DFT results

- BaCaCdGa2GeO8 (space group P3): r2SCAN+U, scaled to measurement Mn²⁺ luminescence energy from r2SCAN+U 2.34 eV
- ordered Mg1.25Cd0.75HfO4 (space group Pm): r2SCAN+U, scaled to measurement Mn²⁺ luminescence energy from r2SCAN+U 2.01 eV